Simulation summary

DFT (r2SCAN) run on monoclinic Ca2Sn3O8 (C2/m) finished: electron DOS effective mass = 0.38 m_e, conduction band effective density of states Nc at 300 K = 5.8e+18 cm^-3, spacing of the two lowest CBs = 3.26 eV, effective mass (holes) = 6.5 m_e, hole density-of-states effective mass = 14 m_e, VB effective density of states at 300 K = 1.3e+21 cm^-3
DFT (r2SCAN) run on cubic Tl4CdPu3O12 (Im-3m) finished: electron DOS effective mass = 8.1 m_e, conduction band effective density of states Nc at 300 K = 5.8e+20 cm^-3, energy offset of the next same-spin conduction band = 0.00 eV, energy of the opposite-spin conduction band minimum above the CBM = 1.09 eV, effective mass (holes) = 1.5 m_e, hole density-of-states effective mass = 1.4 m_e
DFT (r2SCAN) run on BaCu2V2O8 (P-1) finished: electron DOS effective mass = 12 m_e, conduction band effective density of states Nc at 300 K = 1e+21 cm^-3, energy offset of the next same-spin conduction band = 1.68 eV, effective mass (holes) = 16 m_e, hole density-of-states effective mass = 19 m_e, VB effective density of states at 300 K = 2.1e+21 cm^-3
DFT (r2SCAN) run on monoclinic WTe3O12 (P2) finished: electron DOS effective mass = 0.61 m_e, conduction band effective density of states Nc at 300 K = 1.2e+19 cm^-3, spacing of the two lowest CBs = 0.79 eV, effective mass (holes) = 7.0 m_e, hole density-of-states effective mass = 7.6 m_e, VB effective density of states at 300 K = 5.2e+20 cm^-3
DFT (r2SCAN) run on tetragonal Cs2Na(NH2)3 (P4_2/m) finished: electron DOS effective mass = 0.48 m_e, conduction band effective density of states Nc at 300 K = 8.3e+18 cm^-3, spacing of the two lowest CBs = 0.78 eV, effective mass (holes) = 5.0 m_e, hole density-of-states effective mass = 8.2 m_e, VB effective density of states at 300 K = 5.8e+20 cm^-3
r2SCAN+rVV10 run on trigonal CsKPuCl6 (P-31c) finished: electron DOS effective mass = 18 m_e, conduction band effective density of states Nc at 300 K = 1.9e+21 cm^-3, energy offset of the next same-spin conduction band = 0.00 eV, energy of the opposite-spin conduction band minimum above the CBM = 1.02 eV, effective mass (holes) = 22 m_e, hole density-of-states effective mass = 7.0 m_e
DFT (r2SCAN) run on AgBS4O14 (P21/c) finished: electron DOS effective mass = 0.69 m_e, conduction band effective density of states Nc at 300 K = 1.4e+19 cm^-3, spacing of the two lowest CBs = 0.61 eV, hole density-of-states effective mass = 25 m_e, VB effective density of states at 300 K = 3.2e+21 cm^-3, energy separation ΔE to the next valence band = 0.00 eV
DFT (r2SCAN) run on orthorhombic Ba3MgGe2 (Ibam) finished: electron DOS effective mass = 0.38 m_e, conduction band effective density of states Nc at 300 K = 5.8e+18 cm^-3, spacing of the two lowest CBs = 0.23 eV, effective mass (holes) = 0.76 m_e, hole density-of-states effective mass = 0.84 m_e, VB effective density of states at 300 K = 1.9e+19 cm^-3
DFT (r2SCAN) run on Al9Si2O16(BO3) (Cm) finished: electron DOS effective mass = 0.46 m_e, conduction band effective density of states Nc at 300 K = 7.8e+18 cm^-3, spacing of the two lowest CBs = 1.97 eV, effective mass (holes) = 10 m_e, hole density-of-states effective mass = 10 m_e, VB effective density of states at 300 K = 8.3e+20 cm^-3
DFT (r2SCAN) run on La3CoGaS7 (P63) finished: electron DOS effective mass = 10 m_e, conduction band effective density of states Nc at 300 K = 8.2e+20 cm^-3, energy offset of the next same-spin conduction band = 0.00 eV, effective mass (holes) = 3.8 m_e, hole density-of-states effective mass = 3.1 m_e, VB effective density of states at 300 K = 1.4e+20 cm^-3
r2SCAN+rVV10 run on triclinic C26H30Cl2F2N4O2Pd (P-1) finished: electron DOS effective mass = 6.8 m_e, conduction band effective density of states Nc at 300 K = 4.4e+20 cm^-3, spacing of the two lowest CBs = 0.00 eV, effective mass (holes) = 13 m_e, hole density-of-states effective mass = 9.1 m_e, VB effective density of states at 300 K = 6.9e+20 cm^-3
DFT (r2SCAN) run on ekanite (Ca2ThSi8O20) finished: electron DOS effective mass = 0.54 m_e, conduction band effective density of states Nc at 300 K = 1e+19 cm^-3, spacing of the two lowest CBs = 1.00 eV, effective mass (holes) = 6.4 m_e, hole density-of-states effective mass = 14 m_e, VB effective density of states at 300 K = 1.3e+21 cm^-3